Within HISS, Al2TeSe (space group C2) is found to have a unit-cell volume of 535.7 Å³, a number of atoms in the cell of 24 and a volume per atom of 22.32 Å³.
Within PBE, CrB-type YCo (space group Cmcm) is found to have a volume of the conventional unit cell of 163.8 Å³ and a number of formula units Z of 4.
Within AM05, cubic Ba2ZrSnO6 (space group Fm-3m) is found to have a unit cell volume (Z = 4) of 573.3 Å³.
orthorhombic LaY3Sb4 (space group Cmmm) was studied in r2SCAN+rVV10, where its cell volume (16 atoms) equals 493.8 Å³.
trigonal Rb3BiNp2O9 (space group P-3m1) was studied in r2SCAN, where its volume of the conventional unit cell equals 244.5 Å³ and its number of formula units Z equals 1.
monoclinic Bi2SSe2 (space group Cm) was studied in r2SCAN+D3(BJ)+SOC, where its unit-cell volume equals 278.8 Å³ and its number of atoms in the cell equals 10.
cubic La3MgC (space group Pm-3m) was studied in r2SCAN+rVV10, where its unit-cell volume (Z = 1) equals 147.4 Å³.
tetragonal Hf2MnFeRu4 (space group I4/mmm) was studied in r2SCAN, where its cell volume V (16 atoms) equals 242.0 Å³ and its volume per atom equals 15.12 Å³.
monoclinic AlIn2Se2P2 (space group C2/m) was studied in HSE03, where its cell volume V (Z = 2) equals 310.8 Å³ and its volume per atom equals 22.20 Å³.
rhombohedral Ti3WC3N (space group R3m) was studied in PBEsol, where its volume of the unit cell (hexagonal axes) equals 235.5 Å³ and its number of atoms in the cell equals 24.
Within PET-OMat-S+D3(BJ) (machine-learned potential), hexagonal PbZnTe2 (space group P-6m2) is found to have a unit-cell volume of 285.4 Å³, a number of formula units Z of 2 and a volume per atom of 35.67 Å³.
trigonal MgSnN2 (magnesium tin nitride) (space group P3m1) was studied in MACE-MPA-0+D3(BJ) (machine-learned potential), where its unit-cell volume equals 56.57 Å³, its number of atoms in the cell equals 4 and its volume per atom equals 14.14 Å³.